Calculations on amorphous 58SiO2–42MgO (mol%) with hybrid DFT (HSE06) (remark: a learned potential made the glass) yield a calculated Eg (with band tails) of 5.392 eV.
Calculations on amorphous Si64La36 oxide with hybrid DFT (HSE06) (remark: a learned potential made the glass) yield a calculated Eg (with band tails) of 5.872 eV.
With hybrid DFT (HSE06), we obtain for amorphous 78.8SiO2–12.7La2O3–8.5Sc2O3 (mol%) (remark: a learned potential made the glass) a calculated Eg (with band tails) of 5.821 eV.
With DFT (r2SCAN), we obtain for amorphous Si58Al24Y18 oxide (remark: a learned potential made the glass) a calculated Eg (with band tails) of 4.548 eV.